- K2GaI5 (space group I4mm): r2SCAN+rVV10 E above hull 130 meV/atom, E_coh 2.54 eV atom⁻¹, D_calc 3.78 g/cm³, DFT+SOC formation energy -1.016 eV atom⁻¹
- Ca4InSi (space group C2/c): DFT (r2SCAN) bandwidth of hyperbolic dispersion 0.09 eV, mean imaginary part of the interband dielectric function from 800 to 2500 nm 30
- P-62m CaP(10-10) on F-43m SiGe(110): r2SCAN+rVV10 work of interfacial separation 1.86 J m-2, minimum distance across the interface d_min 2.37 Å, dipole potential step across the interface -2.42 eV
- Al2N4W (space group P63/mmc): DFT (r2SCAN) D_calc 6.91 g/cm³, energy relative to competing phases 260 meV/atom, E_coh 5.78 eV atom⁻¹